First-principles data

According to DFT (r2SCAN), tetragonal magnesium thiogallate (MgGa2S4) [I-4] (remark: signs depend on the cell's orientation) has a second-harmonic coefficient (d14) of -11.3 pm/V and a second-harmonic coefficient (d31) of -1.59 pm/V.

At the DFT (r2SCAN) level, AgMgGaSe3 [Cm] (remark: signs depend on the cell's orientation) shows a second-harmonic coefficient (d11) of -31.4 pm/V, a second-harmonic coefficient (d33) of 24.3 pm/V, a second-harmonic coefficient (d13) of 20.8 pm/V, a second-harmonic coefficient (d31) of 13.9 pm/V, a second-harmonic coefficient (d12) of -9.76 pm/V and a second-harmonic coefficient (d32) of 5.49 pm/V.

At the DFT (r2SCAN) level, orthorhombic Y3La5O12 [I212121] (remark: signs depend on the cell's orientation) shows a second-harmonic coefficient (d14) of -0.52 pm/V.

According to DFT (r2SCAN), 6H-zinc selenide [P63mc] (remark: signs depend on the cell's orientation) has a second-harmonic coefficient (d33) of 25.8 pm/V and a second-harmonic coefficient (d31) of -12.1 pm/V.

At the DFT (r2SCAN) level, KNbO3 [Amm2] (remark: signs depend on the cell's orientation) shows a second-harmonic coefficient (d33) of 18.6 pm/V, a second-harmonic coefficient (d32) of 12.4 pm/V and a second-harmonic coefficient (d31) of 8.31 pm/V.

According to DFT (r2SCAN), monoclinic Hf3O3N2 [Cm] (remark: signs depend on the cell's orientation) has a second-harmonic coefficient (d12) of 5.11 pm/V, a second-harmonic coefficient (d13) of -4.11 pm/V, a second-harmonic coefficient (d33) of -1.37 pm/V, a second-harmonic coefficient (d11) of 0.87 pm/V, a second-harmonic coefficient (d32) of 0.37 pm/V and a second-harmonic coefficient (d31) of 0.26 pm/V.

At the DFT (r2SCAN) level, rhombohedral LaCaAsTe [R3m] (remark: signs depend on the cell's orientation) shows a second-harmonic coefficient (d33) of -14.2 pm/V, a second-harmonic coefficient (d31) of -6.22 pm/V and a second-harmonic coefficient (d22) of 2.36 pm/V.

At the DFT (r2SCAN) level, Zn2(BO3)(OH) [P21] (remark: signs depend on the cell's orientation) shows a second-harmonic coefficient (d23) of 0.85 pm/V, a second-harmonic coefficient (d14) of 0.74 pm/V, a second-harmonic coefficient (d16) of 0.35 pm/V and a second-harmonic coefficient (d22) of -0.26 pm/V.

At the DFT (r2SCAN) level, hexagonal LiBrO4·3H2O [P63mc] (remark: signs depend on the cell's orientation) shows a second-harmonic coefficient (d31) of -0.83 pm/V and a second-harmonic coefficient (d33) of 0.26 pm/V.

According to DFT (r2SCAN), wurtzite-stannite CdCu2SiS4 (remark: signs depend on the cell's orientation) has a second-harmonic coefficient (d33) of 6.72 pm/V, a second-harmonic coefficient (d32) of 0.63 pm/V and a second-harmonic coefficient (d31) of -0.10 pm/V.

According to DFT (r2SCAN), γ-tellurium dioxide (remark: signs depend on the cell's orientation) has a second-harmonic coefficient (d14) of -0.68 pm/V.

According to DFT (r2SCAN), trigonal ZnMg2P2 [P3m1] (remark: signs depend on the cell's orientation) has a second-harmonic coefficient (d33) of 24.5 pm/V, a second-harmonic coefficient (d22) of 8.73 pm/V and a second-harmonic coefficient (d31) of 2.25 pm/V.